Computed values

r²SCAN+D3(BJ) run on TaMoS3Te (space group P2/m), In substituting for Mo, 1 in 4 finished: substitution energy E_sub = 3.07 eV
GGA-PBEsol run on TiCu2Al (space group Fm-3m, #225), vanadium substituting for titanium, 1 out of 8 finished: substitution energy E_sub = 1.24 eV
r2SCAN meta-GGA run on Cs2CdI4 (space group P21/m), Ga substituting for Cd, 1 in 4 finished: substitution energy E_sub = 1.31 eV
HSE06+D3(BJ) run on AuAs2F12 (space group P-1, #2), selenium substituting for fluorine (site 5 of 6), 1 out of 24 (remark: doubtful: it includes the strain energy of another functional's geometry) finished: substitution energy E_sub = 2.25 eV
BLYP run on ordered Hf0.5Zr0.5Ga3 (space group P4/mmm, #123), tin substituting for gallium (next to 8 Ga and 4 Hf), 1 out of 24 (remark: doubtful: it includes the strain energy of another functional's geometry) finished: substitution energy E_sub = 1.16 eV
DFT-LDA run on D019 Ni3Sn, lithium substituting for tin, 1 out of 6 (remark: doubtful: it includes the strain energy of another functional's geometry) finished: substitution energy E_sub = 1.28 eV
PET-OMat-S (machine-learned potential) run on TaCo2Al (space group Fm-3m, #225), niobium substituting for aluminum, 1 out of 8 finished: substitution energy E_sub = 2.44 eV
GGA-PBEsol run on TiNb2Si6 (space group C222, #21), aluminum substituting for silicon (next to 4 Nb, 9 Si and 1 Ti), 1 out of 24 finished: substitution energy E_sub = 0.54 eV
HSE06 hybrid DFT run on YPtAg2 (space group I4/mmm, #139), magnesium substituting for silver, 1 out of 18 finished: substitution energy E_sub = -0.19 eV
GGA-PBEsol run on ordered NaAlS0.5Se1.5 (space group C2, #5), bromine substituting for sulfur, 1 out of 6 (remark: doubtful) finished: substitution energy E_sub = 1.79 eV
DFT-LDA run on MgS (space group Pmmn), Bi substituting for Mg (site 2 of 2), 1 in 24 (remark: doubtful: it includes the strain energy of another functional's geometry) finished: substitution energy E_sub = 3.65 eV
SevenNet-l3i5 (machine-learned potential) run on ordered Zr0.75Ti0.25N (space group I4/mmm, #139), oxygen substituting for nitrogen (next to 1 Ti and 5 Zr), 1 out of 16 finished: substitution energy E_sub = -1.51 eV
MS0 run on InSbO3 (space group R3m, #160), lead substituting for antimony, 1 out of 7 (remark: doubtful: it includes the strain energy of another functional's geometry) finished: substitution energy E_sub = 2.27 eV
AM05 run on tetragonal SrTiO3, selenium substituting for titanium, 1 out of 8 (remark: doubtful: it includes the strain energy of another functional's geometry) finished: substitution energy E_sub = 9.04 eV
DFT-LDA run on ordered TaVGe0.5Si0.5 (space group P4mm, #99), antimony substituting for germanium, 1 out of 4 (remark: doubtful: it includes the strain energy of another functional's geometry) finished: substitution energy E_sub = 1.80 eV
PET-OMat-S (machine-learned potential) run on 1T-VSe2 (space group P-3m1, #164), germanium substituting for selenium, 1 out of 18 (remark: doubtful: it includes the strain energy of another functional's geometry) finished: substitution energy E_sub = 1.87 eV